Computed values

| compound | space group | theory | electron-phonon coupling λ in r2SCAN |
|---|---|---|---|
| YAuZn4 | #187 | linear response in r2SCAN | 0.64 |